Calculated properties

S_Si substitutional impurity at the NiSi$_2$(111)∥Si(111) interface, type-B orientation, 1.95×10¹⁴ per cm² | HSE (remark: a lone dopant may differ; an idealized interface; the same calculation in r2SCAN failed its lab check) | energy on the substitutional site in the interior of Si relative to the main interface site 0.80 eV | E$_{rel}$ (substitutional, Si atomic layer 3, main interface site = 0) 0.86 eV | energy on the Si site in the first atomic layer of NiSi$_2$ relative to the main interface site 0.00 eV | energy change on moving the impurity from the main interface site to the Si site in the bulk of NiSi$_2$ 1.23 eV
interfacial Se occupying the Si site in the C54-TiSi$_2$(311)/Si(111) contact, 1.3×10¹⁴ per cm² | HSE (remark: the contact is strongly strained; an idealized interface; the same calculation in r2SCAN failed its lab check) | energy on the substitutional site in the interior of Si relative to the main interface site 2.16 eV | E$_{rel}$ (substitutional, Si atomic layer 3, main interface site = 0) 1.14 eV | relative energy of an impurity replacing Si in the first atomic layer of C54 TiSi$_2$, with respect to the main interface site 0.00 eV | −E$_{seg}$ for a dopant on the Si site in bulk C54-TiSi$_2$, with E$_{seg}$ = E(main interface site) − E(bulk) 0.62 eV